Simulation summary

formula & symmetry & theory & result \\
\hline
C$_{24}$H$_{28}$Nd$_2$O$_{26}$ & P$\bar{1}$, no. 2 & r2SCAN+rVV10 & elastic constant (C44) 11.7 GPa; elastic constant (C55) 26.1 GPa; elastic constant (C66) 13.8 GPa; elastic constant (C14) 0.1 GPa; elastic constant (C15) 1.9 GPa; elastic constant (C16) -18.4 GPa \\
CuRuCoTa & Pmmm, no. 47 & r2SCAN & elastic constant (C11) 281 GPa; elastic constant (C12) 216 GPa; elastic constant (C13) 175 GPa; elastic constant (C22) 350 GPa; elastic constant (C23) 157 GPa; elastic constant (C33) 323 GPa \\